crystal & symmetry & method & remark & result \\
\hline
cubic rubidium potassium phosphide (RbK2P) & Fm-3m & LAK & - & cell volume (16 atoms) 497.1 Å³ \\
tetragonal ZrNb2SbTe6 & I4/mmm & r2SCAN+rVV10 & - & cell volume 990.0 Å³; number of formula units Z 4; volume per atom 24.75 Å³ \\
tetragonal V2CrFe intermetallic & P4/mmm & DFT (PBEsol) & - & cell volume (Z = 1) 46.70 Å³ \\
KGa3 & I-4m2 & r2SCAN meta-GGA & - & cell volume (24 atoms) 571.4 Å³ \\
triclinic lithium zinc indium selenide (LiZnInSe3) & P1 & DFT (PBEsol) & - & cell volume 147.2 Å³; number of atoms in the cell 6; volume per atom 24.54 Å³ \\
rhombohedral lithium iron palladium fluoride (LiFePdF6) & R3 & r2SCAN meta-GGA & - & cell volume (hexagonal axes, Z = 3) 332.9 Å³; volume per atom 12.33 Å³ \\
trigonal copper hafnium phosphide (Cu2HfP2) & P-3m1 & r2SCAN-L & - & cell volume 76.60 Å³; number of formula units Z 1 \\
FeZn2InN & P4/mmm & DFT (PBEsol) & not the ground state & cell volume (Z = 1) 68.36 Å³; volume per atom 13.67 Å³ \\
Pd5Ag2As & I4/mmm & DFT (PBEsol) & - & cell volume (Z = 2) 242.5 Å³ \\
zircon LuVO4 & - & PET-MAD-S 1.6 (machine-learned potential) & - & cell volume 305.8 Å³; number of atoms in the cell 24; volume per atom 12.74 Å³ \\
monoclinic Co4In3Sn3 intermetallic & P2/c & DFT (PBEsol) & - & cell volume 341.6 Å³; number of atoms in the cell 20 \\
hexagonal VSi2 & - & r2SCAN meta-GGA & - & cell volume 112.4 Å³; number of formula units Z 3; volume per atom 12.49 Å³ \\
orthorhombic gold scandium indium sulfide (Au2ScInS4) & P222_1 & MACE-MPA-0 (machine-learned potential) & - & cell volume (16 atoms) 407.4 Å³ \\
hexagonal indium gallium sulfide (InGaS2) & P-6m2 & PBE+D3(BJ) & - & cell volume 189.2 Å³; number of formula units Z 2 \\
tetragonal ZrLiSiAs & P4/nmm & SevenNet-l3i5 (machine-learned potential) & - & cell volume (8 atoms) 136.6 Å³ \\
monoclinic HfTiNb4O8N4 & Pc & HSE06 hybrid DFT & - & cell volume (36 atoms) 383.0 Å³ \\
Ac4Ir6O19 & I23 & r2SCAN meta-GGA & - & cell volume 777.2 Å³; number of atoms in the cell 58; volume per atom 13.40 Å³ \\
orthorhombic molybdenum nitride (MoN) & Pnma & r2SCAN meta-GGA & - & cell volume (Z = 4) 80.76 Å³ \\
trigonal strontium calcium oxide (SrCa2O3) & P-3m1 & MACE-MPA-0 (machine-learned potential) & - & cell volume (6 atoms) 91.42 Å³ \\
tetragonal Hg2TeS & P4/mmm & PET-OMat-S (machine-learned potential) & - & cell volume 103.2 Å³; number of atoms in the cell 4 \\
tetragonal ScMo2Al intermetallic & P4mm & r2SCAN meta-GGA & - & cell volume (4 atoms) 67.92 Å³ \\
cubic Mg2RhPd intermetallic & Fm-3m & r2SCAN meta-GGA & - & cell volume 241.4 Å³; number of formula units Z 4 \\
monoclinic HfSiC2 & Cm & r2SCAN+rVV10 & - & cell volume (Z = 8) 408.8 Å³ \\
triclinic Sn2Sb2Te5 & P-1 & PET-MAD-S 1.6 (machine-learned potential) & - & cell volume (9 atoms) 304.4 Å³ \\
hexagonal CoNi5 intermetallic & P-62m & SevenNet-0 (machine-learned potential) & - & cell volume (Z = 1) 65.38 Å³ \\
orthorhombic Au2GeSSe2 & Imm2 & PET-MAD-S 1.6 (machine-learned potential) & - & cell volume 287.2 Å³; number of formula units Z 2 \\
trigonal Ni3In2 intermetallic & P-3m1 & TM & - & cell volume 76.13 Å³; number of atoms in the cell 5 \\
monoclinic silver zinc bromide (AgZnBr3) & C2/m & r2SCAN+rVV10 & - & cell volume 550.6 Å³; number of formula units Z 4 \\
PbThI6 & P-31c & r2SCAN+rVV10 & - & cell volume (Z = 2) 709.8 Å³ \\
trigonal potassium calcium manganese bromide (KCaMnBr6) & P-31c & r2SCAN+U+rVV10 & - & cell volume 591.7 Å³; number of formula units Z 2 \\
tetragonal sodium magnesium tin selenide (Na2MgSnSe4) & I-4 & r2SCAN+D3(BJ)-ATM & - & cell volume (Z = 2) 456.7 Å³; volume per atom 28.54 Å³ \\
Cs2LaBiSe4 & P2/m & PET-OMat-S (machine-learned potential) & - & cell volume (Z = 1) 287.6 Å³; volume per atom 35.95 Å³ \\